DFT results

crystal; symmetry; method; result
ZrNi4Au; F-43m, no. 216; DFT (r2SCAN); "saturation magnetization 0.093 T; spin polarization at the Fermi level -23 %"
Hf2Mn4Al3C3; C2/c, no. 15; DFT (r2SCAN); "number of electrons in occupied 2p states per C atom 3.4; E_F-referenced center of mass of the occupied C 2p partial DOS -4.38 eV"
YAuAl4; Cmcm; DFT (r2SCAN); "ratio of absorption cross-section to particle volume for a small sphere suspended in water at wavelengths of 400 to 700 nm 10 μm²/μm³; ratio of absorption cross-section to particle volume for a small sphere suspended in water at wavelengths of 700 to 1350 nm 4.0 μm²/μm³"
Li5MoBr8; Cmmm, no. 65; hybrid DFT (HSE06); calculated smallest direct band-gap energy E_g,dir 3.71 eV